DFT results

Task: estimate the LDA result for CoMnRuV in F-43m, no. 216.
Answer: total spin moment per formula unit 4.70 μB

Q: What does r2SCAN give for Nb4AlC2 in P63/mmc?
A: The total spin moment per formula unit is 0.00 μB.

Task: estimate the r2SCAN result for VPd5Pt6 in Immm.
Answer: total spin moment per formula unit 0.16 μB

Task: estimate the PBEsol result for Be2MgTe3 in Imm2, no. 44.
Answer: total spin moment per formula unit 0.00 μB

Task: estimate the r2SCAN result for Fe6NbSb4Ti3 in Cmm2, no. 35 (remark: the magnetic order is undecided).
Answer: total spin moment per formula unit 2.46 μB

Q: What does PBEsol give for CoPt in Pm-3m, no. 221 (remark: another spin order may be lower)?
A: The total spin moment per formula unit is 2.35 μB.

Q: What does r2SCAN give for AlCoRu in Pmm2, no. 25 (remark: not the ground state)?
A: The total spin moment per formula unit is 0.99 μB.

Q: What does r2SCAN+rVV10 give for Cd4SeTe3 in P-43m, no. 215?
A: The total spin moment per formula unit is 0.00 μB.

Task: estimate the r2SCAN+U result for Tl2InMoF6 in Pmmn.
Answer: total spin moment per formula unit 3.0 μB

Task: estimate the r2SCAN+U+rVV10 result for CdNiO3 in R-3, no. 148.
Answer: total spin moment per formula unit 0.00 μB

Q: What does HSE06+D3 give for AsInSe in Pnma, no. 62?
A: The total spin moment per formula unit is 0.00 μB.

Task: estimate the LAK result for As3Ga3MgMn6 in P-6m2, no. 187 (remark: another spin order may be lower).
Answer: total spin moment per formula unit 15.14 μB

Task: estimate the LDA result for BrClF2KTi in I4/mmm, no. 139 (remark: another spin order may be lower).
Answer: total spin moment per formula unit 1.00 μB

Task: estimate the r2SCANh result for Ca8O40Ti15Zr in Cm, no. 8.
Answer: total spin moment per formula unit 0.00 μB

Task: estimate the PBEsol result for TiNiSb in F-43m.
Answer: total spin moment per formula unit 0.00 μB

Task: estimate the r2SCAN result for GeHfRu in P-62m, no. 189.
Answer: total spin moment per formula unit 0.00 μB